DFT results

H3CO-Si(O)(O)-O-Si-F dimer structure | PBE | strain and crowding energy E_strain+crowding: 0.21 eV per dimer | ionization energy E_I: 4.72 eV
ZnCu2Zr (Fm-3m) | PET-OMAD-S (machine-learned potential) (remark: without LO-TO splitting) | highest optical phonon frequency at Γ: 224 cm-1
Zr3Al (Pm-3m), (111) surface | r²SCAN+rVV10 | workfunction: 4.21 eV
MoFe2Al (Fm-3m) | PBE (remark: doubtful: it includes the strain energy of another functional's geometry) | ΔE_f: -0.14 eV per atom
YInN2 (P3m1) | PBEsol | CBM effective mass: 0.12 m_0
YB2C2 (P4/mbm) | r²SCAN+rVV10 | intermediate principal plasma energy normalized to the largest: 1
Pt2AgRu (P3m1) | PBEsol | density of states within about 0.2 eV of the Fermi energy: 1.137 states/eV per atom | mean Fermi velocity ⟨v_F⟩: 3.245 10⁵ m/s | ħω_p (directional average): 5.352 eV | ω_p (basal plane): 5.874 eV | c-axis Drude plasma frequency: 4.114 eV | bulk resistivity × MFP, directional mean: 7.487 10⁻¹⁶ Ω m²
Ga2GeO5 (P-1) | an optimally tuned hybrid (PBE-based) | tuned SR EXX fraction: 28.0 % | ⟨r²⟩ − ⟨r⟩² of the Wannier function used for tuning: 0.91 Å²
LiNiPtGe (Pmmm) | r2SCAN | total magnetic moment per atom: 0.00 μ_B/atom
V2NaHO2 (P-3m1) | r2SCAN | density: 4.98 g/cm³ | cohesive energy (E_coh): 4.76 eV per atom | DOS at the Fermi level: 0.155 per eV per atom
GeSbSe (Pnna) | PET-OMAD-S+D3(BJ) (machine-learned potential) | Hill-averaged shear modulus G_H: 14.85 GPa | Young's modulus E in the Hill approximation: 38.68 GPa | VRH Poisson's ratio: 0.302 | longitudinal sound velocity v_l (polycrystalline): 3.036 km/s | speed of sound (shear waves, polycrystal): 1.616 km/s | Θ_D (elastic): 180.0 K
N-doped ZnSe (10^16.89 cm⁻³) grown at 1000 °C with an anion share of 0.31 | HSE (33% exact exchange) defect energies with mass action | log10 of the free hole concentration p in cm⁻³: 16.73 | log10 of the compensating charge density in cm⁻³: 16.01
Ni2NaRbF6 (P4mm) | r²SCAN+U | density: 4.34 g/cm³
zinc thioaluminate, two-dimensional structure | revPBE | ionization potential (IP): 5.12 eV
ScMgSbTe (P3m1) | r²SCAN+rVV10 | volume: 26.0 Å3/atom
Ge4NH4Br, two-dimensional structure | PBE (remark: doubtful) | ionization potential (IP): 4.45 eV